[PBE+D4] wurtzite GaAs (P63mc): unit cell volume = 90.83 Å³, number of formula units Z = 2
[r2SCAN+U+rVV10] BiNi2AlO6 (No. 74): unit-cell volume (Z = 8) = 922.4 Å³
[r²SCAN] ScTiN2 (Fd-3m): cell volume V (64 atoms) = 659.2 Å³, volume per atom = 10.30 Å³
[vdW-DF] zirconium disulfide (ZrS2) (No. 194): volume of the unit cell = 147.6 Å³, number of atoms in the cell = 6